{"formula": "Pd2Y3Ge4", "sg": "#12", "xc": "DFT-r2SCAN", "absorption of a small sphere in water (400 to 700 nm) [μm²/μm³]": 14, "absorption of a small sphere in water (700 to 1350 nm) [μm²/μm³]": 6.1}
{"formula": "IrNi3Zr4", "sg": "#25", "xc": "DFT-r2SCAN", "absorption of a small sphere in water (400 to 700 nm) [μm²/μm³]": 14, "absorption of a small sphere in water (700 to 1350 nm) [μm²/μm³]": 4.7}
{"formula": "AgInGaSn", "sg": "Pmm2", "xc": "DFT-r2SCAN", "absorption of a small sphere in water (400 to 700 nm) [μm²/μm³]": 6.6, "absorption of a small sphere in water (700 to 1350 nm) [μm²/μm³]": 1.7}
{"formula": "Zn5Sc4Y", "sg": "#123", "xc": "DFT-r2SCAN", "absorption of a small sphere in water (400 to 700 nm) [μm²/μm³]": 17, "absorption of a small sphere in water (700 to 1350 nm) [μm²/μm³]": 6.9}